Hg4S2SeTe [I-42m] was studied in r2SCAN+rVV10, where its unit-cell volume equals 457.4 Å³, its number of formula units Z equals 2 and its volume per atom equals 28.59 Å³.
Within r2SCAN meta-GGA, LiPd6Be5 [Immm] is found to have a unit-cell volume (Z = 2) of 270.0 Å³.
Within SevenNet-0+D3(BJ) (machine-learned potential), TlRbHgTe [F-43m] is found to have a unit-cell volume (Z = 4) of 553.8 Å³ and a volume per atom of 34.61 Å³.
TiRh4CdIn2 [I4/mmm] was studied in r2SCAN meta-GGA, where its unit-cell volume (16 atoms) equals 254.1 Å³ and its volume per atom equals 15.88 Å³.
tellurium [Pm-3m] was studied in DFT (PBE), where its unit-cell volume equals 32.80 Å³, its number of atoms in the cell equals 1 and its volume per atom equals 32.80 Å³.
Within r2SCAN meta-GGA, Th2AuGa3 [P-6m2] is found to have a unit-cell volume (6 atoms) of 137.0 Å³ and a volume per atom of 22.83 Å³.
Within DFT-LDA, NbAs [I41md] is found to have a unit-cell volume (8 atoms) of 135.2 Å³.
Within DFT-LDA, AuNiS2 [R-3m] is found to have a unit-cell volume (hexagonal axes, Z = 3) of 195.5 Å³ and a volume per atom of 16.29 Å³.
Within r2SCAN meta-GGA, Mg4LaGe3 [P4/mmm] is found to have a unit-cell volume of 175.8 Å³ and a number of atoms in the cell of 8.
MgV4S8 [F-43m] was studied in r2SCAN meta-GGA, where its unit-cell volume (52 atoms) equals 961.0 Å³.
Ba3SeTe2 [P-6m2] was studied in PET-OMat-S (machine-learned potential), where its unit-cell volume (6 atoms) equals 252.9 Å³.
Within MACE-MPA-0 (machine-learned potential), Ni2MnFe [P4/mmm] is found to have a unit-cell volume (Z = 1) of 46.29 Å³.
AlBNAs [P-6m2] was studied in DFT-LDA, where its unit-cell volume (4 atoms) equals 65.42 Å³.
molybdenum phosphide [P63/mmc] was studied in DFT (PBEsol), where its unit-cell volume equals 56.67 Å³ and its number of formula units Z equals 2.
spinel MnRh2O4 was studied in DFT (PBE) (remark: not the ground state), where its unit-cell volume (56 atoms) equals 651.9 Å³.
Within r2SCAN meta-GGA, NbAuAl2 [P4/mmm] is found to have a unit-cell volume of 64.38 Å³ and a number of formula units Z of 1.
RhPt2 [Immm] was studied in r2SCAN+rVV10, where its unit-cell volume (Z = 2) equals 87.64 Å³.
α-tin(II) selenide [Pnma] was studied in rev-vdW-DF2, where its unit-cell volume (Z = 4) equals 218.8 Å³ and its volume per atom equals 27.36 Å³.
PbSrTi2O6 [Fm-3m] was studied in DFT (PBEsol), where its unit-cell volume equals 477.0 Å³, its number of atoms in the cell equals 40 and its volume per atom equals 11.92 Å³.
MgRhAuZn [Pmmm] was studied in r2SCAN meta-GGA, where its unit-cell volume (4 atoms) equals 59.84 Å³ and its volume per atom equals 14.96 Å³.
Within SevenNet-l3i5 (machine-learned potential), BaHSeBr [P63mc] is found to have a unit-cell volume (Z = 2) of 266.4 Å³.
TiCo2Al [P4/mmm] was studied in HSE06 hybrid DFT, where its unit-cell volume (4 atoms) equals 47.88 Å³.
Hf3Ir2RhAl3 [P-62m] was studied in r2SCAN meta-GGA, where its unit-cell volume equals 152.2 Å³ and its number of atoms in the cell equals 9.
Within DFT (PBEsol), CuAuNiSn2 [P3m1] is found to have a unit-cell volume of 86.48 Å³ and a number of atoms in the cell of 5.
Within DFT (PBE), C49-titanium disilicide is found to have a unit-cell volume of 172.7 Å³ and a number of atoms in the cell of 12.
Within DFT (PBE), FeGe2TaO6 [Fm-3m] is found to have a unit-cell volume (Z = 4) of 460.7 Å³.
strontium aluminosilicate [P-3] was studied in DFT (PBEsol), where its unit-cell volume (Z = 1) equals 177.8 Å³ and its volume per atom equals 13.67 Å³.
Within r2SCAN meta-GGA, Sr3HfSn2O9 [P4/mmm] is found to have a unit-cell volume of 203.8 Å³ and a number of atoms in the cell of 15.
KNaMg2Ge4O10F2 [C2/m] was studied in DFT (PBEsol), where its unit-cell volume (40 atoms) equals 542.1 Å³.
Within r2SCAN+D3(BJ), palladium tetrafluoride [Cmce] is found to have a unit-cell volume (Z = 4) of 237.9 Å³ and a volume per atom of 11.89 Å³.
Y3C2I [P-3m1] was studied in DFT (PBE), where its unit-cell volume equals 126.0 Å³ and its number of atoms in the cell equals 6.
Within DFT (PBEsol), Cs2SO3 [P-3m1] is found to have a unit-cell volume of 276.2 Å³ and a number of atoms in the cell of 12.